{"compound": "zinc-blende InP", "space_group": "F-43m", "method": "PBE+D3(BJ)", "cell volume V [Å³]": 203.5, "number of atoms in the cell": 8, "volume per atom [Å³]": 25.43}
{"compound": "LuPd2Pt", "space_group": "P4/mmm", "method": "r2SCAN", "cell volume V (4 atoms) [Å³]": 66.44}
{"compound": "TaNbMo2Al12", "space_group": "Pmmm", "method": "PET-OMat-S (machine-learned potential)", "cell volume V (16 atoms) [Å³]": 249.2, "volume per atom [Å³]": 15.57}
{"compound": "MnNiPbBi", "space_group": "P3m1", "method": "r2SCAN+rVV10", "cell volume V [Å³]": 83.60, "number of atoms in the cell": 4}